Simulation summary

Compound, Symmetry, Method, Result
tetragonal Sn2Ir5, "P4/mmm, tetragonal", r²SCAN, unit cell volume 119.2 Å³; number of formula units Z 1
tetragonal FeMn3, "P4/mmm, tetragonal", r²SCAN, unit cell volume (4 atoms) 52.32 Å³
orthorhombic AgVO8I2, "Pccn, orthorhombic", revPBE+D3, unit cell volume 2684 Å³; number of atoms in the cell 192
monoclinic HgCu2SiSSe3, "Cm, monoclinic", HSE06, unit cell volume 350.6 Å³; number of atoms in the cell 16